DFT results

DFT (r2SCAN) run on La5Y2In (space group Fmm2, No. 42) finished: unit cell volume (32 atoms) = 1079 Å³